When SrNiSi (#129) (-1% biaxial strain in the (001) plane) is calculated with HSE06, the atomic volume is 23.2 Å^3/atom.
When W₃MoTe₆Se₂ (#187) is calculated with r2SCAN+rVV10 shifted to the HSE06 gap, the refractive index in the long-wavelength limit is 3.79, the optical permittivity ε_opt is 14.4, the RI at 589 nm is 4.41, the optical anisotropy Δn in the long-wavelength limit is 0.766, the optical birefringence at 589 nm is 0.949 and the photon energy hν at the 1 per micron onset of direct absorption is 1.40 eV.
We ran LDA on a neutral Si interstitial in Zr5Si2As (Fmmm) (32-atom cell, from the pure elements) (remark: doubtful: it includes the strain energy of another functional's geometry) and found that its energy of formation is 1.35 eV.
We ran Boltzmann equation in r2SCAN+rVV10 on MgAl₂SiN₄ (#31) (temperature: 300) and found that its r2SCAN BTE lattice thermal conductivity at 300 K, averaged over x, y and z is 105.59 W/(m K), its lowest principal lattice thermal conductivity at 300 K from the phonon Boltzmann equation with r2SCAN force constants is 101.59 W/(m K), its ratio of maximum to minimum directional lattice thermal conductivity at 300 K from the Boltzmann transport equation with the r2SCAN functional is 1.08, its mean fractional phonon linewidth at T = 300 K from r²SCAN Boltzmann transport calculations is 0.28 % and its relative coherence contribution to the lattice thermal conductivity at 300 K (BTE, r2SCAN) is 0.27 %.